Calculated properties

Crystal & Symmetry & Method & Remark & Result \\
\hline
Br₂Mn & #162 & r2SCAN meta-GGA & - & unit cell volume (Z = 3) 232.8 Å³; volume per atom 25.87 Å³ \\
C₄MoNbW₂ & #25 & DFT (PBE) & - & unit cell volume 86.09 Å³; number of formula units Z 1 \\
AgBr₄K₂Tl & #63 & r2SCAN+rVV10 & - & unit cell volume (Z = 4) 1065 Å³ \\
La₃Ni & #62 & vdW-DF-cx & - & unit cell volume (16 atoms) 454.7 Å³ \\
Ni₄S₄Sn & #121 & r2SCAN meta-GGA & - & unit cell volume 295.0 Å³; number of formula units Z 2; volume per atom 16.39 Å³ \\
tetradymite (Te2Bi2S) & R-3m & r2SCAN+D3(BJ) & - & unit cell volume (hexagonal axes) 477.2 Å³; number of atoms in the cell 15; volume per atom 31.81 Å³ \\
Ta3Au & P4/mmm & EAM (force field) & doubtful: it relaxed to a cell whose proportions differ from the given one's by over 8% & unit cell volume 73.56 Å³; number of formula units Z 1 \\
BeCl₄Li₂ & #121 & PET-OMAD-S (machine-learned potential) & - & unit cell volume 300.6 Å³; number of atoms in the cell 14 \\